DFT results

Q: What does r2SCAN+U give for Cs2CeCu3F12 (R-3m)?
A: The magnitude of C$_{Q}$(Cu) is 122 MHz and the highest nuclear quadrupole resonance frequency of copper is 61.1 MHz.

Task: estimate the PBEsol+D3(BJ) result for In$_{2}$Ga$_{6}$Se$_{7}$S (P3m1).
Answer: computed width of the largest electronic gap close to E$_{F}$ 0.719 eV and computed gap between the highest occupied and lowest unoccupied levels 0.719 eV

Q: What does r2SCAN give for Ag$_{2}$ZnCl$_{4}$ (I$\bar{4}$)?
A: The lowest optical phonon frequency at Γ (imaginary shown as negative) is 17.94 cm-1, the one-third of the trace of the high-frequency dielectric tensor is 3.231, the long-wavelength index of refraction (isotropic average) is 1.797 and the n$_{e}$ − n$_{o}$ is -0.034.

Q: What does r2SCAN give for NaLi$_{2}$Cl$_{3}$ (I4/mmm)?
A: The convex hull distance ΔE$_{hull}$ is 26 meV per atom, the cohesive energy E$_{c}$ is 3.41 eV/atom and the density is 2.11 g/cm³.